[a test of r2SCAN's magnetic order (no splitting calculated)] Li2MnTeSe (space group R3m): mean altermagnetic splitting in HSE06 = 0.000 eV
[a study of an altermagnet's splitting in HSE06 (with r2SCAN's k-mesh correction)] Sm4Fe3PdO12 (space group P21/c) (remark: from a coarse k-mesh): mean altermagnetic splitting in HSE06 = 0.179 eV
[a study of an altermagnet's splitting in HSE06 (with r2SCAN+rVV10's k-mesh correction)] calcite-type FeBO3 (remark: from a coarse k-mesh): mean altermagnetic splitting in HSE06 = 0.060 eV
[a study of an altermagnet's splitting in HSE06 (with r2SCAN+U's k-mesh correction)] MnCl2 (space group Pnnm): mean altermagnetic splitting in HSE06 = 0.105 eV
[a study of an altermagnet's splitting in HSE06 (with r2SCAN+U's k-mesh correction)] MnGeO4 (space group I41md) (remark: from a coarse k-mesh): mean altermagnetic splitting in HSE06 = 0.043 eV
[a test of r2SCAN+rVV10's magnetic order (no splitting calculated)] Mn4CsAs3 (space group P4/mmm): mean altermagnetic splitting in HSE06 = 0.000 eV
[a study of an altermagnet's splitting in HSE06 (with r2SCAN+U's k-mesh correction)] FeSbO4 (space group I41md) (remark: from a coarse k-mesh): mean altermagnetic splitting in HSE06 = 0.160 eV
[a test of r2SCAN+U+rVV10's magnetic order (no splitting calculated)] ReVBr6 (space group P42/m): mean altermagnetic splitting in HSE06 = 0.000 eV
[a study of an altermagnet's splitting in HSE06 (with r2SCAN+U+rVV10's k-mesh correction)] MnI2 (space group Pbcn): mean altermagnetic splitting in HSE06 = 0.051 eV
[a study of an altermagnet's splitting in HSE06 (with r2SCAN+U+rVV10's k-mesh correction)] Co2Sr2O5 (space group Pmc21) (remark: from a coarse k-mesh): mean altermagnetic splitting in HSE06 = 0.012 eV